With SCAN, we obtain for AlFeBi₂O₆ (P4/mmm) (remark: doubtful: it includes the strain energy of another functional's geometry) an enthalpy of formation of -1.70 eV per atom.
Calculations on NbMo2W (Ama2) with HSE06 yield an enthalpy of formation of 0.07 eV per atom.
With vdW-DF-cx, we obtain for CuBeSeTe (Cc) (remark: doubtful: it includes the strain energy of another functional's geometry) an enthalpy of formation of -0.25 eV per atom.
With r2SCAN, we obtain for LuMnAl (Imma) an enthalpy of formation of -0.39 eV per atom.
Calculations on K3YI6 (R-3) with r²SCAN+rVV10 yield an enthalpy of formation of -1.64 eV per atom.
With AM05, we obtain for Ge₃S₂Se (C2/c) (remark: doubtful: it includes the strain energy of another functional's geometry) an enthalpy of formation of -0.18 eV per atom.
Calculations on MnTiS₃O₁₂ (R3c) with r²SCAN+U yield an enthalpy of formation of -1.93 eV per atom.
Calculations on InAuTe₂ (I4̄2m) with PBEsol yield an enthalpy of formation of -0.17 eV per atom.
With r2SCAN, we obtain for Pt₂Ge (P4/nmm) an enthalpy of formation of -0.32 eV per atom.
With r²SCAN+rVV10, we obtain for RaLiPo₂ (P4/nmm) an enthalpy of formation of -1.23 eV per atom.
Calculations on FeNiSb₂O₈ (Cmmm) with r²SCAN-L (remark: doubtful: it includes the strain energy of another functional's geometry) yield an enthalpy of formation of -1.37 eV per atom.
With r²SCAN+rVV10, we obtain for YLa₃Sr₃Te₈ (R3̄m) an enthalpy of formation of -1.87 eV per atom.